DFT results

We ran DFT-r2SCAN on MnP-type PtSi and found that its unit cell volume is 120.8 Å³ and its number of formula units Z is 4.
We ran r²SCAN+U on LaCoO3 (space group C2/c) and found that its unit cell volume (20 atoms) is 232.2 Å³.
We ran DFT-PBE on VMn$_{2}$Cl$_{6}$ (space group R$\bar{3}$) and found that its unit cell volume (hexagonal axes) is 702.8 Å³ and its number of atoms in the cell is 27.
We ran PET-OMat-S (machine-learned potential) on Cu$_{5}$Au (space group P$\bar{6}$2m) and found that its unit cell volume (Z = 1) is 77.64 Å³.
When Mg$_{3}$CdS$_{3}$Se (space group Amm2) is calculated with PET-MAD-S 1.6 (machine-learned potential), the unit cell volume is 386.9 Å³, the number of formula units Z is 2 and the volume per atom is 24.18 Å³.
When Ir$_{2}$CuCr$_{3}$Zr$_{6}$ (space group Cmmm) is calculated with DFT-PBEsol, the unit cell volume is 401.7 Å³ and the number of formula units Z is 2.
When beta-pyrochlore Os$_{2}$CsO$_{6}$ is calculated with DFT (LDA), the unit cell volume (72 atoms) is 1015 Å³ and the volume per atom is 14.10 Å³.
We ran DFT-PBEsol on Sn$_{2}$Co$_{4}$Y$_{2}$La (space group C2/m) and found that its unit cell volume (18 atoms) is 344.7 Å³.
When InNi$_{2}$Se$_{3}$ (space group P$\bar{3}$m1) is calculated with DFT-r2SCAN, the unit cell volume is 228.5 Å³ and the number of formula units Z is 2.
When Si$_{2}$GeO$_{6}$ (space group C2) is calculated with DFT-PBE, the unit cell volume (18 atoms) is 245.3 Å³ and the volume per atom is 13.63 Å³.
We ran DFT (LDA) on CuRu$_{2}$W (space group Fm$\bar{3}$m) and found that its unit cell volume is 214.1 Å³ and its number of formula units Z is 4.
We ran DFT-r2SCAN on AgCaLi$_{2}$ (space group Fm$\bar{3}$m) and found that its unit cell volume is 339.5 Å³ and its number of formula units Z is 4.
We ran DFT-r2SCAN on NbTi$_{3}$C$_{2}$ (space group R$\bar{3}$m) and found that its unit cell volume (hexagonal axes) is 485.3 Å³ and its number of atoms in the cell is 36.
We ran r²SCAN+U on NbCrYO$_{6}$ (space group P2/c) and found that its unit cell volume (36 atoms) is 414.4 Å³ and its volume per atom is 11.51 Å³.
When MnCs$_{4}$Ge$_{2}$O$_{7}$ (space group P$\bar{1}$) is calculated with PBE+U, the unit cell volume (Z = 1) is 331.1 Å³ and the volume per atom is 23.65 Å³.
When Zr2V3Ir (space group R-3m) is calculated with DFT-PBEsol, the unit cell volume (hexagonal axes) is 289.7 Å³ and the number of formula units Z is 3.
We ran SevenNet-0 (machine-learned potential) on ZrSi$_{3}$O$_{8}$ (space group C2) and found that its unit cell volume is 454.7 Å³ and its number of atoms in the cell is 24.
We ran DFT-PBEsol on MoTi$_{3}$N$_{2}$ (space group Imma) and found that its unit cell volume is 287.5 Å³ and its number of atoms in the cell is 24.
When CrNiO$_{4}$ (space group Cmcm) is calculated with DFT-PBEsol, the unit cell volume is 265.9 Å³ and the number of formula units Z is 4.
We ran DFT-PBE on FeHf$_{3}$Sc$_{3}$Te$_{2}$ (space group Amm2) and found that its unit cell volume (Z = 2) is 383.2 Å³.
We ran AM05 on ZnPb$_{2}$Se$_{2}$Te (space group I$\bar{4}$m2) and found that its unit cell volume (12 atoms) is 415.2 Å³.
We ran DFT-r2SCAN on GaN (space group P4$_{2}$/mnm) and found that its unit cell volume (8 atoms) is 95.68 Å³ and its volume per atom is 11.96 Å³.
We ran PBEsol+D3(BJ) on NaHF$_{2}$ (space group R$\bar{3}$m) and found that its unit cell volume (hexagonal axes, Z = 3) is 139.4 Å³ and its volume per atom is 11.62 Å³.
When RhV (space group P4/mmm) is calculated with MACE-MPA-0 (machine-learned potential), the unit cell volume is 27.38 Å³, the number of atoms in the cell is 2 and the volume per atom is 13.69 Å³.